DFT results

r2SCAN meta-GGA run on β-USrO4 finished: root-mean-square displacement of oxygen atoms along a at 298 K = 0.102 angstrom, rms vibrational amplitude of O in the b direction at 298 K = 0.117 angstrom, root-mean-square displacement of oxygen along the c axis at 298 K = 0.111 angstrom